DFT results

## CaYMo2O8 [I-4]
r²SCAN+U results
elastic shear modulus: 35.9 GPa
elastic modulus (E): 97.2 GPa
ν: 0.35
D_calc: 4.92 g cm⁻³
bulk modulus B: 108 GPa
elastic anisotropy index Aᵁ: 2.9

## InAl4Sb5 [Imm2], (010) surface, ending in AlSb over AlSb and InSb, from the bulk band edges
r²SCAN+rVV10 results
surface ionization energy: 4.92 eV

## orthorhombic BaYCuTeSe2 [No. 63]
HSE06 results
calculated energy gap: 1.45 eV

## Ni4Pd5 [I4/mmm]
r²SCAN + spin-orbit coupling results
spin magnetisation: 0.50 T

## D019 MoIr3, (0001) surface, 4.4-Å-thick slab
r2SCAN results
near-Fermi-level density of states (DOS, window half-width ≈ 0.2 eV): 1.055 states/eV per atom

## tetragonal ordered Mg0.5Zn0.5BeS2 [No. 111]
SOGGA results
lowest zone-center optical phonon frequency (negative if imaginary): 108.0 1/cm

## orthorhombic Hg2GeO4 [No. 70], germanium monovacancy (VGe), host decomposition products as atomic reservoirs
r²SCAN+rVV10 with HSE06 band edges results
remark: further charges may be stable
formation energy at the VBM for charge state -3: 12.06 eV

## trigonal Rb2In2As2O7 [No. 164]
r2SCAN results
volume per atom: 21.4 A^3/atom

## tetragonal Nd10S19 [No. 86], hydrogen interstitial (H_i)
r²SCAN with HSE06 band edges results
remark: further charges may be stable; 4f levels left out
(+1/−1) level relative to the valence band maximum: 1.13 eV
(+1/−1) level's depth below the conduction band minimum: 0.06 eV

## trigonal AuSnAs [No. 156]
HSE06 results
lowest zone-center optical phonon frequency (negative if imaginary): 88.55 1/cm

## Ba2InTiO6 [Fm-3m]
r2SCAN results
mean Bader effective charge QB of Ba: 1.59 e
mean Bader effective charge QB of In: 1.97 e
mean Bader effective charge QB of Ti: 2.33 e
mean Bader effective charge QB of O: -1.25 e

## orthorhombic Zr2ZnN [No. 63], (001) surface, 6.6-Å-thick slab
HSE06 results
near-Fermi-level density of states (DOS, window half-width ≈ 0.2 eV): 0.377 states/eV per atom